Ca2ZnGa3Al4 (P-4m2, no. 115) / r2SCAN / convex hull distance ΔE_hull: 44 meV/atom / cohesion energy: 3.22 eV/atom / N(E_F): 0.21 per eV per atom / bare electronic specific heat coefficient γ: 4.9 mJ/(mol K²) / density: 3.90 g/cm^3